DFT results

According to PET-OMAD-S (machine-learned potential), ZrAl₂B₆ (R3̄m) has a volume of the unit cell (hexagonal axes) of 248.5 Å³, a number of formula units Z of 3 and a volume per atom of 9.202 Å³.
According to PBE, TiWTe8 (P422) has a volume of the unit cell (Z = 1) of 298.0 Å³.